| formula | case | theory | remark | highest-frequency Γ mode without LO–TO splitting [cm⁻¹] |
|---|---|---|---|---|
| chalcopyrite silver gallium ditelluride | -0.75% axial strain in the [110] direction | DFT (r2SCAN) | without LO-TO splitting | 201 |